Computed values

Task: estimate the r²SCAN result for Ta₈Nb₂Pd (space group C2/m).
Answer: cell volume 390.1 Å³ and number of atoms in the cell 22

Q: What does HSE06 give for SnPSe (space group Immm)?
A: The cell volume (12 atoms) is 351.7 Å³ and the volume per atom is 29.31 Å³.

Q: What does MACE-MPA-0 (machine-learned potential) give for TaSiCSn (space group P3m1)?
A: The cell volume is 135.5 Å³ and the number of formula units Z is 2.

Q: What does PBEsol give for Pd₃Pt₃NiSn (space group Amm2)?
A: The cell volume is 237.0 Å³ and the number of atoms in the cell is 16.

Q: What does r²SCAN give for Sc₄Pd₇Ga₆ (space group Im3̄m)?
A: The cell volume is 560.7 Å³, the number of atoms in the cell is 34 and the volume per atom is 16.49 Å³.

Q: What does vdW-DF-cx give for CaSnBi₂O₈ (space group Cmmm)?
A: The cell volume is 343.5 Å³ and the number of atoms in the cell is 24.

Q: What does PBEsol give for Cu₂Fe₂TeSeS₂ (space group C2)?
A: The cell volume is 306.6 Å³, the number of formula units Z is 2 and the volume per atom is 19.16 Å³.

Q: What does r²SCAN give for ZnScAlO₄ (space group Imma)?
A: The cell volume (Z = 4) is 297.7 Å³ and the volume per atom is 10.63 Å³.

Q: What does r2SCAN+rVV10 give for HgTiO₃ (space group R3c)?
A: The cell volume (hexagonal axes) is 341.7 Å³ and the number of atoms in the cell is 30.

Q: What does r2SCAN+rVV10 give for CaGa₂Te₂S₂ (space group R3̄m)?
A: The cell volume (hexagonal axes) is 587.8 Å³ and the number of atoms in the cell is 21.

Task: estimate the PBE result for Ba₂Sb₂O₅ (space group P2₁/c).
Answer: cell volume 332.8 Å³ and number of atoms in the cell 18

Task: estimate the HISS+SOC result for Ta₂Au (space group P4/nmm).
Answer: cell volume (Z = 2) 105.2 Å³

Q: What does r2SCAN+rVV10 give for BaSrPtAl (space group P3m1)?
A: The cell volume is 145.6 Å³, the number of atoms in the cell is 4 and the volume per atom is 36.39 Å³.

Task: estimate the r²SCAN result for SnVAsO6 (space group P312) (remark: not the ground state).
Answer: cell volume (9 atoms) 93.61 Å³

Q: What does r²SCAN give for BaCuZnSn₂ (space group I4̄m2)?
A: The cell volume is 247.7 Å³, the number of atoms in the cell is 10 and the volume per atom is 24.77 Å³.

Q: What does GFN1-xTB (tight binding) give for Ti₄NbC₄ (space group I4/m)?
A: The cell volume (18 atoms) is 185.1 Å³ and the volume per atom is 10.28 Å³.

Task: estimate the SevenNet-0 (machine-learned potential) result for Sc₆Co₃As₂P (space group C2).
Answer: cell volume (Z = 2) 415.2 Å³ and volume per atom 17.30 Å³

Task: estimate the HSE06 result for SnSe (space group P6̄m2).
Answer: cell volume 54.32 Å³ and number of formula units Z 1

Q: What does r²SCAN give for Ac₂B₄O₉ (space group P1̄)?
A: The cell volume (30 atoms) is 330.9 Å³.

Q: What does r²SCAN give for ScCo₂Ge₄ (space group Pnma)?
A: The cell volume is 409.6 Å³, the number of formula units Z is 4 and the volume per atom is 14.63 Å³.

Task: estimate the r2SCAN+rVV10 result for Sr4AlTi2NbO12 (space group I4/mmm).
Answer: cell volume (40 atoms) 472.0 Å³

Task: estimate the HSE06+D3(BJ) result for Li2IrI5Br (space group Cm).
Answer: cell volume 500.0 Å³ and number of formula units Z 2

Q: What does PET-OMat-S (machine-learned potential) give for PdAu₅Sn₂ (space group Pmm2)?
A: The cell volume is 151.9 Å³ and the number of atoms in the cell is 8.

Task: estimate the PBEsol result for Mg₂Ga (space group P6₃/mmc).
Answer: cell volume 121.1 Å³ and number of atoms in the cell 6

Task: estimate the r²SCAN result for Rb2PtH6 (space group Fm-3m).
Answer: cell volume 615.2 Å³ and number of formula units Z 4

Q: What does r2SCAN+D3(BJ) give for Cu₂ZrO₃ (space group P2₁/m)?
A: The cell volume is 148.3 Å³ and the number of formula units Z is 2.

Q: What does r²SCAN give for NbMn₂B₄ (space group Immm)?
A: The cell volume (14 atoms) is 124.0 Å³ and the volume per atom is 8.860 Å³.

Q: What does r²SCAN give for Ti2SnO (space group P63/mmc)?
A: The cell volume is 117.0 Å³ and the number of atoms in the cell is 8.

Q: What does optB88-vdW give for PbSi₃ (space group Fmm2)?
A: The cell volume (Z = 4) is 432.9 Å³.

Task: estimate the r2SCAN+rVV10 result for MgHgCd (space group I4mm).
Answer: cell volume (Z = 2) 125.2 Å³ and volume per atom 20.87 Å³

Task: estimate the PBE result for Ga₄AlPN₄ (space group Imm2).
Answer: cell volume 262.3 Å³ and number of formula units Z 2

Q: What does LDA give for CuAu-ordered Ga₀.₅Al₀.₅N?
A: The cell volume (4 atoms) is 42.71 Å³ and the volume per atom is 10.68 Å³.